First-principles data

When La4OsSi5O18 (P1, no. 1) (NM calculation) is calculated with r2SCAN, the calculated Eg^dir is 1.39 eV.

We ran r²SCAN+rVV10 on C6H7BrO4 (P2_1, no. 4) and found that its modulus of rigidity (G) is 6.3 GPa, its Young modulus is 15.7 GPa, its negative ratio of transverse to axial strain is 0.25, its ρ_calc is 2.03 g/cc, its hydrostatic bulk modulus is 10.5 GPa and its universal elastic anisotropy index is 2.4.

We ran r²SCAN shifted to the HSE06 gap on Ge(PO4)F (Pnma, no. 62) and found that its n (E ∥ a, λ = 589 nm) is 1.63, its nb(589 nm) is 1.67 and its refractive index along the c axis at 589 nm is 1.66.

We ran r2SCAN on CrMo2S4 (C2/c) and found that its worst-axis ρ0λ is 121 ×10⁻¹⁶ Ω m² and its transport spin polarisation is 100 %.

We ran r²SCAN+rVV10 with HSE06 band edges on a SiO2 (101) [P4_12_12]/orthorhombic CdP2 (100) heterostructure and found that its valence-band edge of SiO2 above that of CdP2 is -3.57 eV and its conduction-band edge of SiO2 above that of CdP2 is 1.87 eV.

When Rb2MgHF3 (Immm, no. 71) is calculated with r²SCAN shifted to the HSE06 gap, the refractive index in the long-wavelength limit is 1.50, the electronic dielectric constant is 2.25, the real part of the complex refractive index at 589 nm is 1.51, the optical anisotropy Δn in the long-wavelength limit is 0.009, the Δn at 589 nm is 0.010 and the constringence is 65.

We ran HSE06 on Ca3Mg2Al7 (100) (C2/m, no. 12) (d_slab = 13.8 Å) and found that its vacuum work function is 3.39 eV.

We ran r²SCAN+rVV10 on LiDy4S5 (I4/m, no. 87) and found that its V/N is 20.3 Å^3/atom.